According to r²SCAN+rVV10 and r²SCAN, GaBiTe (Pm, No. 6) has a single-crystal elastic constant C46 of -3.2 GPa.
According to r²SCAN+rVV10, IrPSeS3 (C2/m) has a single-crystal elastic constant C11 of 135 GPa, a single-crystal elastic constant C12 of 57.0 GPa, a single-crystal elastic constant C13 of 11.6 GPa, a single-crystal elastic constant C22 of 135 GPa, a single-crystal elastic constant C23 of 14.8 GPa and a single-crystal elastic constant C33 of 31.4 GPa.
At the r2SCAN level, Sc₆As₃PS₂ (C2/m, No. 12) shows a single-crystal elastic constant C11 of 211 GPa, a single-crystal elastic constant C12 of 38.5 GPa, a single-crystal elastic constant C13 of 40.2 GPa, a single-crystal elastic constant C22 of 183 GPa, a single-crystal elastic constant C23 of 71.1 GPa and a single-crystal elastic constant C33 of 179 GPa.
According to r2SCAN, ZnAu₆Ca (P4/mmm, No. 123) has a single-crystal elastic constant C11 of 119 GPa, a single-crystal elastic constant C12 of 116 GPa, a single-crystal elastic constant C13 of 87.7 GPa, a single-crystal elastic constant C33 of 138 GPa, a single-crystal elastic constant C44 of 28.6 GPa and a single-crystal elastic constant C66 of 50.4 GPa.
According to r2SCAN, Rh₃NiY₄ (Pmmm, No. 47) has a single-crystal elastic constant C44 of 32.6 GPa, a single-crystal elastic constant C55 of 36.0 GPa and a single-crystal elastic constant C66 of 36.2 GPa.
According to r2SCAN, AlZnSc₂ (Fm3̄m, No. 225) has a single-crystal elastic constant C11 of 112 GPa, a single-crystal elastic constant C12 of 67.0 GPa and a single-crystal elastic constant C44 of 89.6 GPa.
According to r2SCAN, CuLa₂Si (Amm2, No. 38) has a single-crystal elastic constant C44 of 19.0 GPa, a single-crystal elastic constant C55 of 18.4 GPa and a single-crystal elastic constant C66 of 36.5 GPa.
At the r2SCAN level, Ir₂TiHfSb₂ (Pm, No. 6) shows a single-crystal elastic constant C11 of 272 GPa, a single-crystal elastic constant C12 of 112 GPa, a single-crystal elastic constant C13 of 124 GPa, a single-crystal elastic constant C22 of 272 GPa, a single-crystal elastic constant C23 of 124 GPa and a single-crystal elastic constant C33 of 261 GPa.
At the r2SCAN level, K₃SmP₂O₈ (P2₁/m, No. 11) shows a single-crystal elastic constant C11 of 93.1 GPa, a single-crystal elastic constant C12 of 26.4 GPa, a single-crystal elastic constant C13 of 33.9 GPa, a single-crystal elastic constant C22 of 111 GPa, a single-crystal elastic constant C23 of 38.3 GPa and a single-crystal elastic constant C33 of 147 GPa.
At the r²SCAN+rVV10 level, Y₃C₂ (P3̄m1, No. 164) shows a single-crystal elastic constant C11 of 169 GPa, a single-crystal elastic constant C12 of 46.5 GPa, a single-crystal elastic constant C13 of 14.9 GPa, a single-crystal elastic constant C33 of 81.1 GPa, a single-crystal elastic constant C44 of 10.7 GPa and a single-crystal elastic constant C14 of -2.0 GPa.
At the r2SCAN level, Ga₂MnSc₆ (P6̄2m, No. 189) shows a single-crystal elastic constant C11 of 132 GPa, a single-crystal elastic constant C12 of 33.2 GPa, a single-crystal elastic constant C13 of 51.6 GPa, a single-crystal elastic constant C33 of 94.9 GPa and a single-crystal elastic constant C44 of 53.1 GPa.
At the r2SCAN level, GaCo₂Ge (P4/mmm, No. 123) shows a single-crystal elastic constant C11 of 270 GPa, a single-crystal elastic constant C12 of 139 GPa, a single-crystal elastic constant C13 of 138 GPa, a single-crystal elastic constant C33 of 264 GPa, a single-crystal elastic constant C44 of 46.2 GPa and a single-crystal elastic constant C66 of 53.8 GPa.
At the r2SCAN level, Ga₂Zn₆Mn (C2/m, No. 12) shows a single-crystal elastic constant C11 of 148 GPa, a single-crystal elastic constant C12 of 53.4 GPa, a single-crystal elastic constant C13 of 49.7 GPa, a single-crystal elastic constant C22 of 149 GPa, a single-crystal elastic constant C23 of 47.8 GPa and a single-crystal elastic constant C33 of 145 GPa.
According to r²SCAN+U, Cs2Mn(SO4)2·6H2O (P21/c) has a single-crystal elastic constant C46 of -0.2 GPa.
At the r2SCAN level, In₂Ba₃O₄S₂ (I4/mmm, No. 139) shows a single-crystal elastic constant C11 of 133 GPa, a single-crystal elastic constant C12 of 98.7 GPa, a single-crystal elastic constant C13 of 31.9 GPa, a single-crystal elastic constant C33 of 104 GPa, a single-crystal elastic constant C44 of 27.1 GPa and a single-crystal elastic constant C66 of 84.4 GPa.
According to r2SCAN, InY₃O₆ (R3̄, No. 148) has a single-crystal elastic constant C15 of 7.1 GPa.
At the r²SCAN+U level, V₃Zn₂O₈ (C2/m, No. 12) shows a single-crystal elastic constant C44 of 69.3 GPa, a single-crystal elastic constant C55 of 57.8 GPa, a single-crystal elastic constant C66 of 19.6 GPa, a single-crystal elastic constant C15 of 23.9 GPa, a single-crystal elastic constant C25 of -10.5 GPa and a single-crystal elastic constant C35 of -35.4 GPa.
According to r2SCAN, InY₃O (Pm3̄m, No. 221) has a single-crystal elastic constant C11 of 151 GPa, a single-crystal elastic constant C12 of 55.1 GPa and a single-crystal elastic constant C44 of 52.7 GPa.
At the r²SCAN+rVV10 level, Pd2SnO6 (C2/m) shows a single-crystal elastic constant C44 of 66.9 GPa, a single-crystal elastic constant C55 of 77.8 GPa, a single-crystal elastic constant C66 of 80.3 GPa, a single-crystal elastic constant C15 of 69.8 GPa, a single-crystal elastic constant C25 of 24.7 GPa and a single-crystal elastic constant C35 of 72.0 GPa.
At the r2SCAN level, MoN (Pm-3m) shows a single-crystal elastic constant C11 of 748 GPa, a single-crystal elastic constant C12 of 126 GPa and a single-crystal elastic constant C44 of 158 GPa.
According to r2SCAN, WCoNi4 (C2/m) has a single-crystal elastic constant C44 of 83.7 GPa, a single-crystal elastic constant C55 of 87.9 GPa, a single-crystal elastic constant C66 of 126 GPa, a single-crystal elastic constant C15 of 39.4 GPa, a single-crystal elastic constant C25 of -45.9 GPa and a single-crystal elastic constant C35 of -9.6 GPa.
At the r2SCAN level, BiScO4 (P2/c) shows a single-crystal elastic constant C46 of -7.1 GPa.
According to r2SCAN, Mg₇Ba₂F₁₈ (P1̄, No. 2) has a single-crystal elastic constant C45 of 1.9 GPa, a single-crystal elastic constant C46 of -1.0 GPa and a single-crystal elastic constant C56 of 2.0 GPa.
According to r²SCAN+rVV10, NiSbSe₄ (P2/m, No. 10) has a single-crystal elastic constant C11 of 116 GPa, a single-crystal elastic constant C12 of 33.7 GPa, a single-crystal elastic constant C13 of 20.9 GPa, a single-crystal elastic constant C22 of 126 GPa, a single-crystal elastic constant C23 of 17.9 GPa and a single-crystal elastic constant C33 of 36.6 GPa.
At the r2SCAN level, Al₃FeY (Pnma, No. 62) shows a single-crystal elastic constant C11 of 164 GPa, a single-crystal elastic constant C12 of 38.0 GPa, a single-crystal elastic constant C13 of 52.3 GPa, a single-crystal elastic constant C22 of 164 GPa, a single-crystal elastic constant C23 of 61.6 GPa and a single-crystal elastic constant C33 of 160 GPa.
At the r2SCAN level, Ta₄CuTe₄Se₄ (F4̄3m, No. 216) shows a single-crystal elastic constant C11 of 85.1 GPa, a single-crystal elastic constant C12 of 57.4 GPa and a single-crystal elastic constant C44 of 21.3 GPa.
According to r²SCAN+rVV10, C2H7O8P2Yb (P-1) has a single-crystal elastic constant C24 of -4.2 GPa, a single-crystal elastic constant C25 of -2.8 GPa, a single-crystal elastic constant C26 of 2.9 GPa, a single-crystal elastic constant C34 of 8.7 GPa, a single-crystal elastic constant C35 of -4.5 GPa and a single-crystal elastic constant C36 of -6.5 GPa.
According to r2SCAN, Na3RhCl6 (P-31c) has a single-crystal elastic constant C11 of 34.8 GPa, a single-crystal elastic constant C12 of 18.9 GPa, a single-crystal elastic constant C13 of 15.8 GPa, a single-crystal elastic constant C33 of 35.3 GPa, a single-crystal elastic constant C44 of 11.4 GPa and a single-crystal elastic constant C15 of 1.2 GPa.
At the r2SCAN level, GaTi₆N (R3̄, No. 148) shows a single-crystal elastic constant C11 of 238 GPa, a single-crystal elastic constant C12 of 91.2 GPa, a single-crystal elastic constant C13 of 81.7 GPa, a single-crystal elastic constant C33 of 252 GPa, a single-crystal elastic constant C44 of 63.8 GPa and a single-crystal elastic constant C14 of 11.6 GPa.
According to r²SCAN+U, MgCr₃S₃O₂₄Se₃ (P1, No. 1) has a single-crystal elastic constant C24 of -7.6 GPa, a single-crystal elastic constant C25 of 0.1 GPa, a single-crystal elastic constant C26 of -3.7 GPa, a single-crystal elastic constant C34 of -5.9 GPa, a single-crystal elastic constant C35 of -4.8 GPa and a single-crystal elastic constant C36 of -0.6 GPa.
According to r2SCAN, RuPS (P2₁/c, No. 14) has a single-crystal elastic constant C46 of -24.1 GPa.
At the r2SCAN level, Mn₃MoB₄ (Pm, No. 6) shows a single-crystal elastic constant C44 of 219 GPa, a single-crystal elastic constant C55 of 165 GPa, a single-crystal elastic constant C66 of 206 GPa, a single-crystal elastic constant C15 of -9.1 GPa, a single-crystal elastic constant C25 of 1.1 GPa and a single-crystal elastic constant C35 of -16.3 GPa.